Simulation summary

monoclinic VTeI in P2_1/m, two-dimensional (2D) nanosheet, N = 2 layers
functional: rev-vdW-DF2
largest on-site spin moment: 1.977 μB

rhombohedral PbVF6 in R-3, cell parameters taken from PbMoF6
functional: HSE06
largest on-site spin moment: 0.964 μB

triclinic BaAgF5 in P-1, neutral V_F center (site 3 of 5), 28-atom host supercell
functional: r2SCAN+D3(BJ)
remark: doubtful: a label or description may not fit the structure that was computed
largest on-site spin moment: 0.572 μB

monoclinic LuDyO4 in Cm
functional: HSE12s
largest on-site spin moment: 4.929 μB